Q: What does DFT (r2SCAN) give for Os2WAl in Fm-3m?
A: The magnetic moment per formula unit is 0.00 μB.

Q: What does DFT (PBE) give for neodymium monotelluride in #225 (remark: other calculations of this phase find no net moment)?
A: The magnetic moment per formula unit is 3.77 μB.

Q: What does HSE06+D3 give for beryllium bromide in #29?
A: The magnetic moment per formula unit is 0.00 μB.

Task: estimate the DFT (r2SCAN) result for Hf2SiB in #109.
Answer: magnetic moment per formula unit 0.00 μB